We ran PET-OMat-S (machine-learned potential) on Mn3Ni (space group Pm-3m, No. 221) (remark: not the ground state) and found that its cell volume V is 45.16 Å³ and its number of formula units Z is 1.

When antiperovskite Ca3NBi (space group Pm-3m) is calculated with GGA-PBEsol, the cell volume V is 114.0 Å³ and the number of atoms in the cell is 5.

We ran rSCAN on NaTlSe2S (space group Cm, No. 8) and found that its volume of the unit cell is 283.1 Å³, its number of atoms in the cell is 10 and its volume per atom is 28.31 Å³.

We ran r2SCAN+rVV10 on HfSnO4 (space group Cmmm, No. 65) and found that its cell volume (12 atoms) is 147.3 Å³ and its volume per atom is 12.27 Å³.

We ran r2SCAN+rVV10 on stannous fluoride (SnF2) (space group P41212, No. 92) and found that its cell volume V (12 atoms) is 208.4 Å³.

We ran LAK on rock-salt barium sulfide and found that its unit cell volume (Z = 4) is 271.5 Å³.

We ran CHGNet 0.3.0 (machine-learned potential) on PrNiO2 (space group P4/mmm) and found that its unit cell volume (4 atoms) is 51.66 Å³.

When BaSrSi (space group Pnma, No. 62) is calculated with r²SCAN, the cell volume V is 436.1 Å³ and the number of atoms in the cell is 12.

We ran r²SCAN on Ta2N3 (space group P-4m2) and found that its volume of the unit cell is 51.05 Å³ and its number of atoms in the cell is 5.

We ran r2SCAN+rVV10 on BaNpO3 (space group Pm-3m, No. 221) and found that its unit cell volume is 86.25 Å³, its number of atoms in the cell is 5 and its volume per atom is 17.25 Å³.

We ran r²SCAN on Li2TiWO6 (space group Pc, No. 7) and found that its unit-cell volume is 200.8 Å³ and its number of atoms in the cell is 20.

When GeSbSe3 (space group R-3, No. 148) is calculated with BEEF-vdW, the unit-cell volume (hexagonal axes) is 908.0 Å³ and the number of formula units Z is 6.

When BiRuV2O6 (space group R3) is calculated with GGA-PBEsol (remark: not the ground state), the volume of the unit cell (hexagonal axes, 30 atoms) is 327.6 Å³.

We ran HSE06 on 2H delafossite copper aluminum oxide and found that its conventional cell volume is 79.67 Å³, its number of formula units Z is 2 and its volume per atom is 9.958 Å³.

We ran LDA on C (space group Fd-3m) and found that its unit cell volume is 44.28 Å³ and its number of atoms in the cell is 8.

When ordered CaSi0.25Ge0.75 (space group Cm, No. 8) is calculated with HSE06, the volume of the unit cell (16 atoms) is 393.2 Å³.